{"formula": "V2O5", "sg": "Cc", "case": "substitutional N impurity at the O site, 4a site (0.33, 0.5, 0.32), most favorable growth conditions for the defect", "xc": "r²SCAN with HSE06 band edges", "remark": "further charges may be stable", "defect formation energy with E_F halfway between the VBM and CBM [eV]": 3.46}
{"formula": "SrCaZnSb2", "sg": "Cmc21", "xc": "HSE06+SOC", "undoped Seebeck coefficient at 600 K [uV/K]": -41, "undoped Seebeck coefficient at 900 K [uV/K]": -47}
{"formula": "NiSnBr6", "sg": "P-31c", "xc": "r²SCAN+U+rVV10", "d_NN(Ni–Br) [angstrom]": 2.56, "d_NN(Sn–Br) [angstrom]": 2.62}
{"formula": "Y2Be2SiO7", "sg": "C2/c", "xc": "DFT (r2SCAN)", "density [g/cm^3]": 4.46, "energy above the convex hull of competing phases [meV/atom]": 107, "cohesive energy (E_coh) [eV/atom]": 6.71, "lab value": "Y2Be2SiO7 (P-421m): density 4280 kg/m³"}
{"formula": "MgRu2Zn", "sg": "P4mm", "xc": "DFT (r2SCAN)", "magnitude of the Zn quadrupole coupling constant [MHz]": 7.34, "highest ν_NQR(Zn) [MHz]": 2.20}
{"formula": "Mg2NiO4", "sg": "Imma", "xc": "r²SCAN+U", "elastic tensor component C44 [GPa]": 93.4, "elastic tensor component C55 [GPa]": 102, "elastic tensor component C66 [GPa]": 36.9}
{"formula": "Y2SiO5", "sg": "Pnma", "case": "holes", "xc": "r²SCAN+SOC", "Seebeck coefficient S at T = 600 K and doping concentration 1e+18 cm⁻³ [uV/K]": 803, "Seebeck coefficient S at T = 600 K and doping concentration 1e+19 cm⁻³ [uV/K]": 604, "Seebeck coefficient S at T = 600 K and doping concentration 1e+20 cm⁻³ [uV/K]": 406, "Seebeck coefficient S at T = 600 K and doping concentration 1e+21 cm⁻³ [uV/K]": 205}
{"formula": "LiYCu2P2", "sg": "P-3m1", "case": "(01-11) surface, top layer Cu, then P", "xc": "DFT (r2SCAN)", "workfunction [eV]": 3.92}
{"formula": "In7AlSb8", "sg": "F-43m", "xc": "r²SCAN+rVV10", "avg. on-site spring constant k of In [N/m]": 114, "avg. on-site spring constant k of Al [N/m]": 113, "avg. on-site spring constant k of Sb [N/m]": 133}
{"formula": "LaMg2In3", "sg": "P63/mmc", "xc": "DFT (r2SCAN)", "La-site V_zz [×10²¹ V/m²]": -1.24, "electric field gradient asymmetry η at the lanthanum nucleus": 0.00, "magnitude of the La quadrupole coupling constant [MHz]": 6.19, "highest ν_NQR(La) [MHz]": 1.33, "Mg-site V_zz [×10²¹ V/m²]": 0.70, "electric field gradient asymmetry η at the magnesium nucleus": 0.00}
{"formula": "BaPd2GaSb", "sg": "P4/nmm", "case": "121Sb nuclear gamma resonance (NGR) spectrum", "xc": "DFT (r2SCAN)", "antimony isomer shift referenced to InSb [mm/s]": 0.88, "eQV_zz(Sb) [mm/s]": -4.13, "Sb-site V_zz [×10²¹ V/m²]": 9.42, "electric field gradient asymmetry η at the antimony nucleus": 0.00}
{"formula": "Ir4CuAl5", "sg": "P4/mmm", "xc": "DFT (r2SCAN)", "a-axis length [angstrom]": 2.979, "lattice parameter c [angstrom]": 15.00, "density [g/cm^3]": 12.07, "average nearest-neighbor distance [angstrom]": 2.582, "minimum atomic pair distance r_min [angstrom]": 2.562}
{"formula": "SiO2", "sg": "I-42d", "case": "substitutional Pt impurity at the Si site, sublattice concentration 1/16", "xc": "TASK", "remark": "doubtful", "theoretical largest energy gap near the Fermi level [eV]": 3.301, "lab value": "undoped SiO2 (quartz, P3121): band gap 9.0 eV (approximate)"}
{"formula": "Sc5Rh6Sn", "sg": "Cmmm", "xc": "DFT (r2SCAN)", "Sn-site V_zz [×10²¹ V/m²]": 1.29, "electric field gradient asymmetry η at the tin nucleus": 0.65}
{"formula": "ZnO(10-10) with a Li2PdO2(001) overlayer", "xc": "r²SCAN+rVV10 with HSE06 band edges", "barrier height for holes going from Li2PdO2 to ZnO [eV]": 0.923, "barrier height for electrons going from ZnO to Li2PdO2 [eV]": 1.65}
{"formula": "CrPd3Cu", "sg": "C2/c", "xc": "DFT (r2SCAN)", "Cr 3d contribution to N(E_F) in states per eV per Cr atom": 1.37, "Pd 4d contribution to N(E_F) in states per eV per Pd atom": 0.57, "Cu 3d contribution to N(E_F) in states per eV per Cu atom": 0.15}
{"formula": "Hf2NbSb2", "sg": "I4/mmm", "xc": "DFT (r2SCAN)", "enthalpy of formation [eV/atom]": -0.49}
{"formula": "CaZnGa2Al", "sg": "I-4m2", "case": "biaxially strained by +1.5% in the (001) plane", "xc": "hybrid DFT (HSE06)", "remark": "without LO-TO splitting", "highest optical phonon frequency at Γ [cm-1]": 266}
{"formula": "NaOsO4", "sg": "I41/a", "xc": "DFT (r2SCAN)", "Na-site V_zz [×10²¹ V/m²]": 0.25, "electric field gradient asymmetry η at the sodium nucleus": 0.00, "magnitude of the Na quadrupole coupling constant [MHz]": 0.620, "highest ν_NQR(Na) [MHz]": 0.310, "O-site V_zz [×10²¹ V/m²]": 7.17, "electric field gradient asymmetry η at the oxygen nucleus": 0.79}
{"formula": "Sr3LaPt2", "sg": "C2/m", "xc": "DFT (r2SCAN)", "elastic tensor component C11 [GPa]": 42.8, "elastic tensor component C12 [GPa]": 24.4, "elastic tensor component C13 [GPa]": 14.5, "elastic tensor component C22 [GPa]": 47.3, "elastic tensor component C23 [GPa]": 17.1, "elastic tensor component C33 [GPa]": 51.1}
{"formula": "K2TiS3", "sg": "C2/c", "case": "p-type conduction", "xc": "HSE06+SOC", "Seebeck coefficient S at room temperature and doping concentration 1e+18 cm⁻³ [uV/K]": 594, "Seebeck coefficient S at room temperature and doping concentration 1e+19 cm⁻³ [uV/K]": 396, "Seebeck coefficient S at room temperature and doping concentration 1e+20 cm⁻³ [uV/K]": 203, "Seebeck coefficient S at room temperature and doping concentration 1e+21 cm⁻³ [uV/K]": 47}
{"formula": "Ca2AuSn", "sg": "P4/mmm", "xc": "DFT (r2SCAN)", "free-carrier plasma frequency [eV]": 5.71, "√⟨v_F²⟩ [×10⁵ m/s]": 8.71, "ρ·λ [×10⁻¹⁶ Ω m²]": 14.4, "ω_p,min [eV]": 3.47, "ħω_p (max) [eV]": 6.55, "ρλ product along the best axis [×10⁻¹⁶ Ω m²]": 10.9}
{"formula": "Y5SbS4", "sg": "Immm", "xc": "DFT (r2SCAN)", "theoretical band gap with SOC [eV]": 0.00}
{"formula": "Y2CoRh", "sg": "P4/mmm", "xc": "DFT (r2SCAN)", "μ_0M [T]": 0.052, "spin polarization P at the Fermi energy [%]": 9}